Simulation summary

- Cs2HfF6 (space group P-3m1), (10-10)-oriented surface, top layer Cs, then F: DFT (r2SCAN) surface energy γ 0.20 J/m2
- Ti8MnPd3In4 (space group P4/mmm), (210)-oriented surface: DFT (r2SCAN) surface energy γ 1.55 J/m2
- MgGa2 (space group P63/mmc), (0001)-oriented surface, 13.6 Å thick film: DFT (r2SCAN) surface energy γ 1.45 J/m2
- Mg7Zn4GeO12 (space group P3m1), (10-12)-oriented surface: DFT (r2SCAN) (remark: may be polar) surface energy γ 0.99 J/m2
- Gd3Co2Ge4 (space group C2/m), (100)-oriented surface, top layer a half layer of Gd, then Ge: DFT (r2SCAN) surface energy γ 1.25 J/m2
- Sr7NiGa16Te16Se16 (space group P2), (10-1)-oriented surface, spin polarization neglected: DFT (r2SCAN) surface energy γ 0.24 J/m2
- Ba4HfO6 (space group R-3c), (12-32) surface: DFT (r2SCAN) surface energy γ 0.76 J/m2
- BeB2S4 (space group Pc), (100)-oriented surface: DFT (r2SCAN) (remark: may be polar) surface energy γ 0.65 J/m2
- La2C2Cl (space group C2/c), (101)-oriented surface, top layer La, then C2Cl: DFT (r2SCAN) surface energy γ 0.75 J/m2
- chalcopyrite CdSnP2 (space group I-42d), (114)-oriented surface: r²SCAN+rVV10 surface energy γ 0.93 J/m2
- KGaH2 (space group Cmcm), (001)-oriented surface, 9.0 Å thick film: r²SCAN-L (remark: doubtful: it includes the strain energy of another functional's geometry) surface energy γ 0.54 J/m2
- LaCO (space group C2/m), (010)-oriented surface, 5.9 Å thick film: MACE-MPA-0 (machine-learned potential) surface energy γ 0.90 J/m2